At the DFT (PBEsol) level, Pd6PbSb in C2/m (C2/m order) shows an enthalpy of formation of -0.3 eV per atom. At the MN15-L level, AgIn<sub>2</sub>PSe<sub>2</sub> in I-4m2, No. 119 shows an effective mass of electrons of 0.07 m_e.